compound & symmetry & theory & result \\
\hline
monoclinic Ti6TaIn3 & P2_1/m & r²SCAN & plasma energy 1.54 eV; √⟨v_F²⟩ 1.77 ×10⁵ m/s; ρλ 39.7 ×10⁻¹⁶ Ω m²; lowest free-carrier plasma energy 1.23 eV; maximum plasma frequency 1.75 eV; resistivity–mean free path product along the best axis 32.5 ×10⁻¹⁶ Ω m² \\
monoclinic Pd2Cu3Zn & C2/m & r²SCAN & plasma energy 5.88 eV; √⟨v_F²⟩ 7.75 ×10⁵ m/s; ρλ 11.7 ×10⁻¹⁶ Ω m²; lowest free-carrier plasma energy 5.21 eV; maximum plasma frequency 6.42 eV; resistivity–mean free path product along the best axis 9.63 ×10⁻¹⁶ Ω m² \\
La3Fe7B2 & R-3m & r²SCAN & plasma energy 1.56 eV; √⟨v_F²⟩ 1.62 ×10⁵ m/s; ρλ 35.6 ×10⁻¹⁶ Ω m²; lowest free-carrier plasma energy 1.49 eV; maximum plasma frequency 1.70 eV; resistivity–mean free path product along the best axis 34.1 ×10⁻¹⁶ Ω m² \\
cubic AgAuCd2 & Fm-3m & r²SCAN & plasma energy 8.75 eV; √⟨v_F²⟩ 15.0 ×10⁵ m/s; ρλ 9.66 ×10⁻¹⁶ Ω m² \\
Ba2Pd3Si5 & Ibam & r²SCAN & plasma energy 2.97 eV; √⟨v_F²⟩ 4.08 ×10⁵ m/s; ρλ 24.8 ×10⁻¹⁶ Ω m²; lowest free-carrier plasma energy 2.82 eV; maximum plasma frequency 3.16 eV; resistivity–mean free path product along the best axis 21.8 ×10⁻¹⁶ Ω m² \\
tetragonal Sr5Ga & P4/mmm & r²SCAN & plasma energy 1.96 eV; √⟨v_F²⟩ 4.92 ×10⁵ m/s; ρλ 73.1 ×10⁻¹⁶ Ω m²; lowest free-carrier plasma energy 0.08 eV; maximum plasma frequency 2.40 eV; resistivity–mean free path product along the best axis 48.8 ×10⁻¹⁶ Ω m² \\
Sr2Pd3CuGa4 & P-4m2 & r²SCAN & plasma energy 5.10 eV; √⟨v_F²⟩ 6.49 ×10⁵ m/s; ρλ 12.8 ×10⁻¹⁶ Ω m²; lowest free-carrier plasma energy 4.03 eV; maximum plasma frequency 5.56 eV; resistivity–mean free path product along the best axis 10.5 ×10⁻¹⁶ Ω m² \\
monoclinic Y2Zn6Al & C2/m & r²SCAN & plasma energy 4.83 eV; √⟨v_F²⟩ 6.11 ×10⁵ m/s; ρλ 13.7 ×10⁻¹⁶ Ω m²; lowest free-carrier plasma energy 4.40 eV; maximum plasma frequency 5.13 eV; resistivity–mean free path product along the best axis 12.5 ×10⁻¹⁶ Ω m² \\
La3Rh2Ge4 & C2/m & r²SCAN & plasma energy 2.69 eV; √⟨v_F²⟩ 3.67 ×10⁵ m/s; ρλ 27.7 ×10⁻¹⁶ Ω m²; lowest free-carrier plasma energy 2.05 eV; maximum plasma frequency 3.08 eV; resistivity–mean free path product along the best axis 23.0 ×10⁻¹⁶ Ω m² \\
CaSc2GaO & P4/mmm & r²SCAN & plasma energy 2.84 eV; √⟨v_F²⟩ 3.53 ×10⁵ m/s; ρλ 21.7 ×10⁻¹⁶ Ω m²; lowest free-carrier plasma energy 2.29 eV; maximum plasma frequency 3.08 eV; resistivity–mean free path product along the best axis 18.1 ×10⁻¹⁶ Ω m² \\
orthorhombic Sc4NTe3 & Cmmm & r²SCAN & plasma energy 2.11 eV; √⟨v_F²⟩ 2.45 ×10⁵ m/s; ρλ 29.7 ×10⁻¹⁶ Ω m²; lowest free-carrier plasma energy 1.64 eV; maximum plasma frequency 2.82 eV; resistivity–mean free path product along the best axis 17.9 ×10⁻¹⁶ Ω m² \\
MnPtZn2 & Pmmn & r²SCAN & plasma energy 4.72 eV; √⟨v_F²⟩ 6.56 ×10⁵ m/s; ρλ 15.0 ×10⁻¹⁶ Ω m²; lowest free-carrier plasma energy 2.69 eV; maximum plasma frequency 6.05 eV; resistivity–mean free path product along the best axis 9.60 ×10⁻¹⁶ Ω m² \\
Ba2Zn5Ge3 & Ibam & r²SCAN & plasma energy 3.24 eV; √⟨v_F²⟩ 5.20 ×10⁵ m/s; ρλ 27.7 ×10⁻¹⁶ Ω m²; lowest free-carrier plasma energy 2.68 eV; maximum plasma frequency 3.50 eV; resistivity–mean free path product along the best axis 23.8 ×10⁻¹⁶ Ω m² \\
rhombohedral Pd3S2 & R32 & r²SCAN & plasma energy 3.21 eV; √⟨v_F²⟩ 4.37 ×10⁵ m/s; ρλ 22.2 ×10⁻¹⁶ Ω m²; lowest free-carrier plasma energy 3.14 eV; maximum plasma frequency 3.33 eV; resistivity–mean free path product along the best axis 21.4 ×10⁻¹⁶ Ω m² \\
cubic ScZrRuZn & F-43m & r²SCAN & plasma energy 4.04 eV; √⟨v_F²⟩ 4.01 ×10⁵ m/s; ρλ 12.4 ×10⁻¹⁶ Ω m² \\
orthorhombic Ba3Mg4Pd4 & Immm & r²SCAN & plasma energy 3.48 eV; √⟨v_F²⟩ 5.28 ×10⁵ m/s; ρλ 23.0 ×10⁻¹⁶ Ω m²; lowest free-carrier plasma energy 2.46 eV; maximum plasma frequency 3.92 eV; resistivity–mean free path product along the best axis 18.2 ×10⁻¹⁶ Ω m² \\